Computed values

compound	space group	functional	result
MnPd<sub>3</sub>Au	C2/c, No. 15	r2SCAN meta-GGA	magnitude of m<sub>s</sub>(Mn) with SOC 4.25 μB
K<sub>2</sub>BaPaTe<sub>4</sub>	P2/m, No. 10	r²SCAN+rVV10	magnitude of m<sub>s</sub>(Pa) with SOC 0.97 μB
Rb3Na2UF9	P-3m1	r²SCAN+U	magnitude of m<sub>s</sub>(U) with SOC 1.57 μB; spin contribution to the total magnetic moment with SOC 1.91 μB per formula unit
U6Co12Ge4C	Im-3m	r2SCAN meta-GGA	magnitude of m<sub>s</sub>(U) with SOC 1.35 μB; magnitude of m<sub>s</sub>(Co) with SOC 1.26 μB; spin contribution to the total magnetic moment with SOC 2.61 μB per formula unit
Fe<sub>2</sub>NiPt	I-4m2, No. 119	r2SCAN meta-GGA	magnitude of m<sub>s</sub>(Fe) with SOC 3.16 μB; magnitude of m<sub>s</sub>(Ni) with SOC 0.84 μB; magnitude of m<sub>s</sub>(Pt) with SOC 0.44 μB; spin contribution to the total magnetic moment with SOC 7.29 μB per formula unit
FeSn<sub>3</sub>	Cmce, No. 64	r2SCAN meta-GGA	magnitude of m<sub>s</sub>(Fe) with SOC 2.46 μB; spin contribution to the total magnetic moment with SOC 2.19 μB per formula unit
Tl<sub>2</sub>VBr<sub>4</sub>Cl<sub>2</sub>	C2/m, No. 12	r²SCAN+U+rVV10	magnitude of m<sub>s</sub>(V) with SOC 1.00 μB
MnPt<sub>4</sub>Al<sub>3</sub>	R-3m, No. 166	r2SCAN meta-GGA	magnitude of m<sub>s</sub>(Mn) with SOC 4.09 μB; spin contribution to the total magnetic moment with SOC 4.42 μB per formula unit
CaNiIO6	P312	r2SCAN meta-GGA	magnitude of m<sub>s</sub>(Ni) with SOC 0.85 μB; spin contribution to the total magnetic moment with SOC 1.00 μB per formula unit
Sr<sub>3</sub>Ir<sub>2</sub>O<sub>9</sub>	R-3c, No. 167	r2SCAN meta-GGA	magnitude of m<sub>s</sub>(Ir) with SOC 0.88 μB
KAgPu<sub>2</sub>Cl<sub>8</sub>	P2/m, No. 10	r²SCAN+U	magnitude of m<sub>s</sub>(Pu) with SOC 4.53 μB
CsNpS<sub>2</sub>	P6<sub>3</sub>/mmc, No. 194	r²SCAN+rVV10	magnitude of m<sub>s</sub>(Np) with SOC 3.51 μB; spin contribution to the total magnetic moment with SOC 3.88 μB per formula unit
YPuI4	P2/m	r²SCAN+rVV10	magnitude of m<sub>s</sub>(Y) with SOC 0.27 μB; magnitude of m<sub>s</sub>(Pu) with SOC 5.30 μB; spin contribution to the total magnetic moment with SOC 6.60 μB per formula unit
Cu<sub>2</sub>TcI<sub>6</sub>	R-3, No. 148	r²SCAN+rVV10	magnitude of m<sub>s</sub>(Tc) with SOC 2.17 μB
CrNi<sub>14</sub>Pt	P4/mmm, No. 123	r2SCAN meta-GGA	magnitude of m<sub>s</sub>(Cr) with SOC 2.87 μB; magnitude of m<sub>s</sub>(Pt) with SOC 0.38 μB; spin contribution to the total magnetic moment with SOC 13.61 μB per formula unit
MoFeIr<sub>6</sub>	P4/mmm, No. 123	r2SCAN meta-GGA	magnitude of m<sub>s</sub>(Fe) with SOC 3.38 μB
trigonal V₂YbK₂RbO₈	P3̄m1	r2SCAN meta-GGA	magnitude of m<sub>s</sub>(Yb) with SOC 0.86 μB; spin contribution to the total magnetic moment with SOC 0.91 μB per formula unit
BaFe<sub>2</sub>CmO<sub>5</sub>	P4/mmm, No. 123	r²SCAN+U	magnitude of m<sub>s</sub>(Fe) with SOC 3.69 μB; Cm spin moment magnitude (with SOC) 6.33 μB
YScNpO<sub>6</sub>	P-31c, No. 163	r²SCAN+U	magnitude of m<sub>s</sub>(Np) with SOC 0.96 μB; spin contribution to the total magnetic moment with SOC 0.94 μB per formula unit
FeSb<sub>2</sub>O<sub>3</sub>Br<sub>2</sub>	P-1, No. 2	r²SCAN+U+rVV10	magnitude of m<sub>s</sub>(Fe) with SOC 3.41 μB
SrMnIrO<sub>6</sub>	P312, No. 149	r²SCAN+U	magnitude of m<sub>s</sub>(Mn) with SOC 2.58 μB; magnitude of m<sub>s</sub>(Ir) with SOC 1.03 μB; magnitude of m<sub>s</sub>(O) with SOC 0.19 μB
Pu<sub>2</sub>NiSb<sub>4</sub>	P-4m2, No. 115	r²SCAN+rVV10	magnitude of m<sub>s</sub>(Pu) with SOC 4.60 μB
Li2PuZr2S6	C2/m	r2SCAN meta-GGA	magnitude of m<sub>s</sub>(Pu) with SOC 4.56 μB; magnitude of m<sub>s</sub>(Zr) with SOC 0.18 μB
Ta3FeRu2	P4/mmm	r2SCAN meta-GGA	magnitude of m<sub>s</sub>(Fe) with SOC 2.08 μB